Simulation summary

Formula & Symmetry & Method & Conventional cell volume (Z = 1) [Å³] \\
\hline
Cu24Ta7PSe32 & P-43m & HSEsol & 1468 \\